Ca2Sn3O8 [#12] by r2SCAN → phonon entropy at 50 K 13 J/(mol K), phonon entropy at 100 K 55 J/(mol K), phonon entropy at 200 K 153 J/(mol K), phonon entropy at 298 K 243 J/(mol K), phonon entropy at 600 K 439 J/(mol K), phonon entropy at 1000 K 598 J/(mol K)
Pu3As2N2 [#12] by r2SCAN → distance to the convex hull 9 meV atom⁻¹, cohesive energy of the solid 4.92 eV/atom, DOS at EF 0.52 per eV per atom, bare Sommerfeld coefficient 8.54 mJ/(mol K²), density 10.93 g/cm^3, ΔEf with SOC -1.397 eV/atom
Zr4Co2In3Ga2 [#10] by r2SCAN → distance to the convex hull 47 meV atom⁻¹, cohesive energy of the solid 4.54 eV/atom, DOS at EF 0.37 per eV per atom, bare Sommerfeld coefficient 9.7 mJ/(mol K²), density 7.64 g/cm^3
K2Mo3As3 [#187] by r²SCAN+rVV10 → distance to the convex hull 0.0 meV atom⁻¹, cohesive energy of the solid 4.05 eV/atom, DOS at EF 0.35 per eV per atom, bare Sommerfeld coefficient 6.64 mJ/(mol K²), density 5.04 g/cm^3
HfPtAu [P4/nmm] by r²SCAN, harmonic → lattice vibrational entropy (r2SCAN, T = 298 K) 130.8 J/(mol K), highest Γ-point phonon frequency without LO-TO splitting (r2SCAN) 156 1/cm, r2SCAN most negative phonon frequency (0 if no imaginary modes) 0 1/cm, lowest Γ-point optical phonon frequency (r2SCAN, negative if imaginary) 70 1/cm, average phonon frequency ⟨ω⟩ calculated with r2SCAN 106 1/cm, DFT-r2SCAN zero point energy 19.7 meV atom⁻¹
Pb2Sn3Se6 [C2/m] by r²SCAN+rVV10 → distance to the convex hull 68 meV atom⁻¹, cohesive energy of the solid 3.45 eV/atom, DOS at EF 0.15 per eV per atom, bare Sommerfeld coefficient 3.8 mJ/(mol K²), density 6.48 g/cm^3, ΔEf with SOC -0.432 eV/atom
SnGeSi2O8 [Cmmm] by PET-OMAD-S (machine-learned potential) → softest optical mode frequency at q = 0 (negative if unstable) 146.7 1/cm, average linear thermal expansion coefficient at 300 K 4.869 ppm/K, Grüneisen parameter at 300 K 1.188, isobaric heat capacity at 300 K 199.2 J/(mol K), 298.15 K entropy 151.9 J/(mol K)
Zr2CoCu [P21/m] by r2SCAN → distance to the convex hull 37 meV atom⁻¹, cohesive energy of the solid 5.20 eV/atom, DOS at EF 0.65 per eV per atom, bare Sommerfeld coefficient 6.16 mJ/(mol K²), density 7.50 g/cm^3
Mg3Ta2Al18 [#227] by r2SCAN → mean atomic volume Vat (T = 300 K) 17.60 Å³/atom, theoretical density at a temperature of 300 K 3.78 g/cm^3, static bulk modulus B0 93 GPa, bulk modulus B at 0 K 91 GPa, bulk modulus B at 300 K 89 GPa, Cp at 300 K 534 J/(mol K)
β-MnO2 [P42/mnm] by r²SCAN+U → isochoric molar heat capacity at 50 K 2.1 J/(mol K), isochoric molar heat capacity at 100 K 12.9 J/(mol K), isochoric molar heat capacity at 200 K 36.6 J/(mol K), isochoric molar heat capacity at 298 K 51.3 J/(mol K), isochoric molar heat capacity at 600 K 67.2 J/(mol K), isochoric molar heat capacity at 1000 K 72.0 J/(mol K); vs experimental value: heat capacity = 56.7 J/(mol K) (pyrolusite, 294 K)
amorphous ZrO2-SiO2-La2O3 (molar ratio 57.3:38.5:4.2) by r²SCAN+rVV10 (remark: a learned potential made the glass) → lattice vibrational entropy at 300 K 2.10 k_B per atom, ZPE 80.4 meV atom⁻¹
Zr10BSb6 [P-31m] by r2SCAN → distance to the convex hull 0.0 meV atom⁻¹, cohesive energy of the solid 5.47 eV/atom, DOS at EF 0.51 per eV per atom, bare Sommerfeld coefficient 20.4 mJ/(mol K²), density 7.63 g/cm^3, ΔEf with SOC -0.864 eV/atom
BaSr2V3O9 [#164] by PBEsol+DMFT → γ 20.49 mJ/(mol K²)
MgTa2Ru3 [#123] by r2SCAN → distance to the convex hull 0.0 meV atom⁻¹, cohesive energy of the solid 6.56 eV/atom, DOS at EF 0.17 per eV per atom, bare Sommerfeld coefficient 2.40 mJ/(mol K²), density 12.23 g/cm^3, ΔEf with SOC -0.485 eV/atom
Mg2Rh2Si [#127] by PBEsol+DMFT → γ 6.020 mJ/(mol K²)
Co7Al [#225], uniaxially strained by -1.5% along [001] by PBEsol+DMFT → γ 82.48 mJ/(mol K²)
YScV2O8 [#82] by r2SCAN → average linear thermal expansion coefficient at 300 K 7.055 ppm/K, Grüneisen parameter at 300 K 1.265, isobaric heat capacity at 300 K 221.3 J/(mol K), 298.15 K entropy 207.7 J/(mol K)
Mg2Co3 [#12] by r2SCAN → distance to the convex hull 40 meV atom⁻¹, cohesive energy of the solid 3.48 eV/atom, DOS at EF 0.66 per eV per atom, bare Sommerfeld coefficient 7.75 mJ/(mol K²), density 5.42 g/cm^3
Cu3Ag [#129] by r²SCAN, quasi-harmonic to first order, at constant pressure, with the electrons' part, if any → heat capacity at constant pressure at 300 K (r2SCAN) 99.2 J/(mol K)
Ca2V3O8 [#12] by r²SCAN+U → phonon entropy at 50 K 9 J/(mol K), phonon entropy at 100 K 44 J/(mol K), phonon entropy at 200 K 139 J/(mol K), phonon entropy at 298 K 225 J/(mol K), phonon entropy at 600 K 417 J/(mol K), phonon entropy at 1000 K 575 J/(mol K)
ZrNiPt [#63] by r2SCAN → distance to the convex hull 61 meV atom⁻¹, cohesive energy of the solid 6.15 eV/atom, DOS at EF 0.66 per eV per atom, bare Sommerfeld coefficient 4.68 mJ/(mol K²), density 12.19 g/cm^3, ΔEf with SOC -0.809 eV/atom
Li2Hg8In3 [#65] by r2SCAN → distance to the convex hull 43 meV atom⁻¹, cohesive energy of the solid 1.18 eV/atom, DOS at EF 0.35 per eV per atom, bare Sommerfeld coefficient 10.7 mJ/(mol K²), density 10.25 g/cm^3, ΔEf with SOC -0.114 eV/atom
Ni3Fe2Sb(PO4)6 [#146] by r²SCAN+U → distance to the convex hull 108 meV atom⁻¹, DOS at EF 0.18 per eV per atom, bare Sommerfeld coefficient 15.5 mJ/(mol K²), density 3.79 g/cm^3, ΔEf with SOC -1.983 eV/atom
Ti3Se4 [#176] by PBEsol+DMFT → γ 6.867 mJ/(mol K²)
Cs2NaAgF6 [Fm-3m] by r2SCAN → phonon entropy at 50 K 39 J/(mol K), phonon entropy at 100 K 115 J/(mol K), phonon entropy at 200 K 240 J/(mol K), phonon entropy at 298 K 328 J/(mol K), phonon entropy at 600 K 494 J/(mol K), phonon entropy at 1000 K 619 J/(mol K)
sodium titanium disulfide (NaTiS2) [#164] by PBEsol+DMFT → γ 9.060 mJ/(mol K²)
Cr3CoIr12 [#123] by r2SCAN → distance to the convex hull 18 meV atom⁻¹, cohesive energy of the solid 6.47 eV/atom, DOS at EF 0.87 per eV per atom, bare Sommerfeld coefficient 32.6 mJ/(mol K²), density 19.06 g/cm^3, ΔEf with SOC -0.178 eV/atom
La3RuGe2 [#62] by r2SCAN → distance to the convex hull 22 meV atom⁻¹, cohesive energy of the solid 5.09 eV/atom, DOS at EF 0.58 per eV per atom, bare Sommerfeld coefficient 8.16 mJ/(mol K²), density 6.90 g/cm^3
Nb2RhPd6 [#12] by r2SCAN → distance to the convex hull 54 meV atom⁻¹, cohesive energy of the solid 5.15 eV/atom, DOS at EF 0.58 per eV per atom, bare Sommerfeld coefficient 12.42 mJ/(mol K²), density 11.24 g/cm^3
amorphous Se52Te30In11Ag7 by r²SCAN+rVV10 (remark: a learned potential made the glass) → lattice vibrational entropy at 300 K 5.60 k_B per atom, ZPE 20.5 meV atom⁻¹
Sr2CaO3 [#70] by r2SCAN → phonon entropy at 50 K 7.8 J/(mol K), phonon entropy at 100 K 37.2 J/(mol K), phonon entropy at 200 K 100.8 J/(mol K), phonon entropy at 298 K 150.6 J/(mol K), phonon entropy at 600 K 248.4 J/(mol K), phonon entropy at 1000 K 322.8 J/(mol K)
EuZn2Ge2 [#129] by r2SCAN → phonon entropy at 50 K 28.0 J/(mol K), phonon entropy at 100 K 78.5 J/(mol K), phonon entropy at 200 K 151.5 J/(mol K), phonon entropy at 298 K 198.5 J/(mol K), phonon entropy at 600 K 284.0 J/(mol K), phonon entropy at 1000 K 347.5 J/(mol K)